{"formula": "SrScAgSe3", "sg": "Cmcm", "xc": "GGA-PBEsol", "unit cell volume (Z = 4) [Å³]": 554.2}
{"formula": "V3FeN", "sg": "Cmcm", "xc": "HISS", "unit cell volume (20 atoms) [Å³]": 211.3}
{"formula": "NaCl-type CdTe", "xc": "CHGNet 0.3.0 (machine-learned potential)", "unit cell volume [Å³]": 231.4, "number of atoms in the cell": 8, "volume per atom [Å³]": 28.92}
{"formula": "Ba3Ti2S6", "sg": "I4/mmm", "xc": "MACE-MPA-0 (machine-learned potential)", "unit cell volume [Å³]": 572.8, "number of formula units Z": 2}
{"formula": "HfCrAl4", "sg": "Pmma", "xc": "GGA-PBEsol", "unit cell volume (12 atoms) [Å³]": 195.0}
{"formula": "hexagonal GaS", "xc": "SevenNet-0+D3(BJ) (machine-learned potential)", "unit cell volume [Å³]": 169.5, "number of atoms in the cell": 8, "volume per atom [Å³]": 21.19}
{"formula": "Pb", "sg": "Im-3m", "xc": "WC", "unit cell volume (2 atoms) [Å³]": 61.73, "volume per atom [Å³]": 30.86}
{"formula": "ScCuB", "sg": "Cmcm", "xc": "r²SCAN", "unit cell volume (Z = 4) [Å³]": 149.9, "volume per atom [Å³]": 12.49}